DFT results

Q: What does HSE06 give for BaPbSn2O6 [No. 155]?
A: The formation enthalpy is -1.85 eV atom⁻¹.

Q: What does r2SCAN+U give for SrMn4F12 [No. 229]?
A: The fluorine electric field gradient (EFG) asymmetry parameter is 0.27.

Q: What does HSE06 give for K2ZnGeCl6 [No. 146]?
A: The computed bandgap is 4.87 eV.

Task: estimate the r2SCAN result for La4Co2Rh [No. 122].
Answer: atomic volume 24.5 A^3/atom

Task: estimate the r2SCAN+SOC result for Ag2TiI6O18 [No. 148].
Answer: r2SCAN band gap with spin-orbit coupling 2.47 eV

Task: estimate the r2SCAN result for Sc4Ge2C [No. 139].
Answer: Bader volume averaged over Sc sites 11.5 Å3, Bader volume averaged over Ge sites 35.6 Å3 and Bader volume averaged over C sites 15.6 Å3

Q: What does HSE06 give for Cu2GaBSe4 [No. 82]?
A: The computed bandgap is 2.16 eV.

Task: estimate the r2SCAN result for Ca2SnO2S2 [C2/m].
Answer: bulk modulus 66 GPa

Task: estimate the r2SCAN result for SrZrTeO6 [P312].
Answer: u_rms of Sr along c at 298 K 0.080 Å, rms thermal displacement of Sr atoms normal to the c axis at 298 K 0.097 Å, u_rms of Zr along c at 298 K 0.103 Å, rms thermal displacement of Zr atoms normal to the c axis at 298 K 0.068 Å, u_rms of Te along c at 298 K 0.080 Å and rms thermal displacement of Te atoms normal to the c axis at 298 K 0.065 Å

Task: estimate the r2SCAN+rVV10 shifted to the HSE06 gap result for In2Te3 [No. 109].
Answer: computed onset energy in excess of the band gap Eg 0.18 eV, energy at which direct absorption first reaches 10 per micrometre 2.79 eV, direct absorption coefficient at 589 nm 1.1 per μm and photovoltaic efficiency limit of a 0.5 μm film from direct optical transitions 18.5 %

Task: estimate the HSE06 result for LiBiOTe [No. 129] (elements: Bi and Te).
Answer: lowest Bi–Te antisite pair formation energy 3.15 eV

Q: What does r2SCAN give for ZrIrPdAl [F-43m]?
A: The mean Bader effective charge QB of Zr is 1.77 e, the mean Bader effective charge QB of Ir is -2.32 e, the mean Bader effective charge QB of Pd is -1.07 e and the mean Bader effective charge QB of Al is 1.62 e.

Task: estimate the r2SCAN result for SrRh3Cu2 [No. 191].
Answer: PDOS(EF) of strontium 4d orbitals per eV per atom of Sr 0.13, PDOS(EF) of rhodium 4d orbitals per eV per atom of Rh 0.85 and PDOS(EF) of copper 3d orbitals per eV per atom of Cu 0.17

Task: estimate the evGW0@r2SCAN result for γ-InSe [R3m] (-1.2% biaxial strain in the (10-10) plane).
Answer: computed bandgap 1.40 eV
Experimentally, unstrained InSe (γ, R3m) has a band gap of 1.29 eV.

Task: estimate the r2SCAN+rVV10 with HSE06 band edges result for Mg on Al's site in In7AlP8 [F-43m] (in the growth that favours it most).
Answer: ΔEf(q = 0) with the Fermi energy at the VBM 0.95 eV and ΔEf(q = -1) with the Fermi energy at the VBM 1.01 eV

Task: estimate the r2SCAN+rVV10 result for K5OBrCl2 [No. 71].
Answer: Vzz at the O nucleus -2.01 ×10²¹ V/m², oxygen electric field gradient (EFG) asymmetry parameter 0.59, magnitude of the O quadrupole coupling constant 1.24 MHz, position of the highest-frequency peak in the oxygen NQR spectrum 0.352 MHz, Vzz at the Br nucleus 2.72 ×10²¹ V/m² and bromine electric field gradient (EFG) asymmetry parameter 0.23